Computed values

cubic CsLaTa2O6 (space group Fm-3m) by MACE-MPA-0 (machine-learned potential) -> unit cell volume 551.5 Å³, number of atoms in the cell 40
trigonal C6H10O3 (space group P3_2) by r2SCAN+D4 -> unit cell volume 480.0 Å³, number of atoms in the cell 57, volume per atom 8.420 Å³
B2 YZn (space group Pm-3m) by LDA -> unit cell volume (2 atoms) 41.90 Å³
PbAl2HfO6 (space group R32) by GGA-PBEsol -> unit cell volume (hexagonal axes, Z = 3) 313.1 Å³
tetragonal AgO (space group P4_2/mmc) by HSE -> unit cell volume (Z = 2) 58.36 Å³
rhombohedral KZn2PuCl8 (space group R-3) by r2SCAN+rVV10 -> unit cell volume (hexagonal axes) 955.1 Å³, number of atoms in the cell 36
triclinic Rb2Si10O21 (space group P-1) by r2SCAN+rVV10 -> unit cell volume (66 atoms) 961.0 Å³
CaMgMn4O10 (space group Amm2) by HSE (remark: not the ground state) -> unit cell volume 413.9 Å³, number of formula units Z 2
monoclinic Li4NiHfO6 (space group C2) by r²SCAN -> unit cell volume 210.5 Å³, number of formula units Z 2
RbBa2PaO5 (space group Immm) by r²SCAN -> unit cell volume 365.0 Å³, number of atoms in the cell 18, volume per atom 20.28 Å³
trigonal LaYSn2Sb2O12 (space group P31m) by GGA-PBEsol -> unit cell volume (18 atoms) 248.8 Å³
orthorhombic Cd2GaTaBi4 (space group Pmm2) by r²SCAN -> unit cell volume (8 atoms) 281.4 Å³
cubic CaMgIn6 (space group Fm-3m) by r²SCAN -> unit cell volume 800.3 Å³, number of formula units Z 4
calcite-type GaBO3 by GGA-PBEsol -> unit cell volume (hexagonal axes) 258.1 Å³, number of atoms in the cell 30, volume per atom 8.602 Å³
rhombohedral Tl2YInBr6 (space group R3) by r2SCAN+rVV10 -> unit cell volume (hexagonal axes) 1063 Å³, number of atoms in the cell 30
MnSiN2 (space group P41212) by r²SCAN -> unit cell volume 176.2 Å³, number of atoms in the cell 16
CuIn3As2Se2 (space group P-4m2) by SG4 -> unit cell volume (Z = 1) 208.7 Å³, volume per atom 26.08 Å³
tetragonal CsLaTi2O6 (space group P4/mmm) by r²SCAN -> unit cell volume (Z = 1) 126.4 Å³, volume per atom 12.64 Å³
hexagonal AgScO2 (space group P6_3/mmc) by PET-OMAD-S (machine-learned potential) -> unit cell volume 108.3 Å³, number of atoms in the cell 8
Sr3Co2IrO9 (space group Cm) by r2SCAN+U -> unit cell volume 363.0 Å³, number of formula units Z 2
monoclinic Zn2P2Se6 (space group C2/m) by r2SCAN+rVV10 -> unit cell volume 460.4 Å³, number of formula units Z 2, volume per atom 23.02 Å³
trigonal Sr3SnSe (space group P3m1) by r²SCAN -> unit cell volume (Z = 1) 194.9 Å³
tetragonal VPtGa2 (space group P4/mmm) by r²SCAN -> unit cell volume 57.32 Å³, number of atoms in the cell 4
trigonal Sr3Ga3Ge2TaO14 (space group P321) by r²SCAN -> unit cell volume (Z = 1) 313.3 Å³